DFT results

Task: estimate the r2SCAN meta-GGA result for Ir-193 Mossbauer data on Sc2MnIr5B2 (P4/mbm).
Answer: average Mössbauer isomer shift (IS) referenced to iridium metal 0.14 mm/s

Q: What does r2SCAN meta-GGA give for the 193Ir Mössbauer spectrum of MgIrGa4 (C2/m)?
A: The average Mössbauer isomer shift (IS) referenced to iridium metal is 0.01 mm/s.

Q: What does r2SCAN meta-GGA give for Ir-193 Mossbauer data on CaIr6Si4 (P-6m2)?
A: The average Mössbauer isomer shift (IS) referenced to iridium metal is -0.52 mm/s.

Q: What does r2SCAN meta-GGA give for Ir-193 Mossbauer data on Sc6Ir5Cu (Immm)?
A: The average Mössbauer isomer shift (IS) referenced to iridium metal is 1.42 mm/s.

Task: estimate the r2SCAN meta-GGA result for Ir-193 Mossbauer data on VRhIr4 (Cmmm).
Answer: average Mössbauer isomer shift (IS) referenced to iridium metal 0.52 mm/s

Q: What does r2SCAN meta-GGA give for the 193Ir Mössbauer spectrum of MnIr5Al6 (Cmmm)?
A: The average Mössbauer isomer shift (IS) referenced to iridium metal is -0.31 mm/s.

Task: estimate the r2SCAN meta-GGA result for the 193Ir Mössbauer spectrum of V3CrIr4 (Cmmm).
Answer: average Mössbauer isomer shift (IS) referenced to iridium metal 1.24 mm/s

Q: What does r2SCAN meta-GGA give for Ir-193 Mossbauer data on Y5Ir4Cu (P4/mmm)?
A: The average Mössbauer isomer shift (IS) referenced to iridium metal is 1.47 mm/s.